First-principles data

* MnGa$_2$Cl$_8$ [Pc]: r²SCAN+U+rVV10 magnetic moment 5.00 μB/formula unit
* CsCuHg5As4Te4Se8 [I-4]: r²SCAN+rVV10 magnetic moment 0.00 μB/formula unit
* As$_2$Se [Cmcm]: r²SCAN+D4 magnetic moment 0.00 μB/formula unit
* CdBeO$_2$ [I-42d]: r²SCAN+rVV10 magnetic moment 0.00 μB/formula unit
* TiGe$_3$Si$_8$N$_{16}$ [Pm]: HSE magnetic moment 0.00 μB/formula unit
* B1 barium oxide: r²SCAN magnetic moment 0.00 μB/formula unit
* Nb2MnAl5 [P-4m2]: r²SCAN magnetic moment 0.00 μB/formula unit
* corundum-type V2O3 [R-3c]: revPBE+D3 (remark: in its own antiferromagnetic order) magnetic moment 0.00 μB/formula unit
* Zr$_2$OsCo$_3$ [R-3m]: r²SCAN magnetic moment 3.84 μB/formula unit
* Hf$_3$Cr$_2$FeAu$_3$Si$_6$ [F222]: SOGGA (remark: another spin order may be lower) magnetic moment 5.17 μB/formula unit
* LiTi$_2$In [I4/mmm]: r²SCAN magnetic moment 0.00 μB/formula unit
* KIr2B2 [I4/mmm]: r²SCAN+rVV10 magnetic moment 0.00 μB/formula unit
* Nb$_3$VSe$_8$ [Imm2]: HSE12s (remark: another spin order may be lower) magnetic moment 3.96 μB/formula unit
* magnesium tellurite (MgTeO$_3$) [P-31c]: r²SCAN+rVV10 magnetic moment 0.00 μB/formula unit
* BBi [P21/m]: r²SCAN+rVV10 magnetic moment 0.00 μB/formula unit
* Co$_4$Ir$_5$ [Immm]: r²SCAN magnetic moment 0.00 μB/formula unit
* AgCuFe$_2$O$_4$ [P-6m2]: SCAN+rVV10 (remark: other calculations of this phase find no net moment) magnetic moment 10.0 μB/formula unit
* KLaTc2O6 [P4/mmm]: r²SCAN magnetic moment 0.00 μB/formula unit
* Cs$_2$Pt$_3$Se$_4$ [Fmmm]: r²SCAN+rVV10 magnetic moment 0.00 μB/formula unit
* CaVS$_3$ [Cmc2$_1$]: WC (remark: another spin order may be lower) magnetic moment 0.60 μB/formula unit
* YSb3Se6 [Pm]: r²SCAN magnetic moment 0.00 μB/formula unit
* Li$_2$Ni$_3$RuO$_8$ [R-3]: r²SCAN (remark: the magnetic order is undecided) magnetic moment 2.00 μB/formula unit
* MnZn [Pm-3m]: GGA-PBEsol (remark: other calculations of this phase find no net moment) magnetic moment 2.80 μB/formula unit
* Mn$_2$ReO$_6$ [P4$_2$/mnm]: r²SCAN (remark: the magnetic order is undecided) magnetic moment 9.0 μB/formula unit